Calculated properties

formula & symmetry & system & functional & remark & result \\
\hline
Hf2Y2N3 & C2/m, #12 & neutral vacant Y site (Va_Y), 35 atoms per supercell, pure elements as reference & DFT-r2SCAN & - & formation energy E_f 3.78 eV \\
Sn2VTa & I4mm, #107 & P = 3 GPa & DFT-r2SCAN & - & average DOS within approximately ±0.2 eV of the Fermi level 0.808 states/eV per atom; average Fermi velocity 3.185 10⁵ m/s \\
KLi2SeCl & I4mm & - & DFT-PBEsol & - & lowest zone-center optical phonon frequency (negative if imaginary) 76.57 cm^-1; mean high-frequency relative permittivity 3.328; n_∞ (orientational average) 1.824; Δn (n_e − n_o) -0.067 \\
AlFePt2 & P4/mmm, #123 & - & DFT-r2SCAN & - & d_NN(Pt–Al) 2.62 angstrom; d_NN(Pt–Fe) 2.73 angstrom \\
PdIr2V & Amm2, #38 & - & DFT-r2SCAN & - & electric field gradient V_zz at Pd 1.99 ×10²¹ V/m²; modulus of the palladium nuclear quadrupole coupling e²Qq/h 31.8 MHz; Pd NQR frequency ν_NQR (highest line) 9.05 MHz \\
BaRhIrGa2 & I-4m2 & - & DFT-r2SCAN & metallic, and in good metals electrons carry most of the heat & κ_el at 300 K from the Wiedemann–Franz relation 22 W m-1 K-1; bulk/shear modulus ratio 1.49; compressional wave velocity 3.58 km/s; shear wave velocity 2.13 km/s; average speed of sound 2.36 km/s; Debye temperature 256 K; minimum lattice thermal conductivity 0.58 W m-1 K-1 \\
InRh5Y6 & Immm, #71 & - & DFT-r2SCAN & - & avg. Bader charge (Y) 1.60 e; avg. Bader charge (Rh) -1.72 e; avg. Bader charge (In) -0.97 e \\
Chevrel-phase Mo3Te4 & - & - & DFT-r2SCAN & - & average self-force constant of Mo 226 N/m; average self-force constant of Te 113 N/m \\
VPdSe4 & P63/mmc, #194 & double counting: fixed, bands: r2scan, kelvin: 600 & r2SCAN+DMFT at 600 K with a fixed double counting, paramagnetic & - & band gap of the paramagnetic state from DMFT 0.0 eV; maximum persistent local magnetic moment along one axis in the paramagnetic state (DMFT) 0.80 μ_B; max. local √⟨m_z²⟩ (DMFT) 1.94 μ_B \\
HgCuSI & Pna21, #33 & - & r2SCAN+rVV10 & - & bulk modulus (K) 40.4 GPa \\
CuZn (110) in contact with LiYF4 (112) (scheelite structure) & - & - & r2SCAN+rVV10 & this method failed a lab check: a work of adhesion's change between two substrates & work of interfacial separation per unit area 0.39 J/m2; metal–substrate work of adhesion W_a (not exceeding 2σ_metal) 0.39 J/m2; contact angle (CA) 139 degrees \\
Cu2GaBS4 & I-4 & S on Ga's site, in the growth that favours it most & r2SCAN with HSE06 band edges & further charges may be stable & formation energy ΔE_f with the Fermi level at the center of the bandgap 2.45 eV \\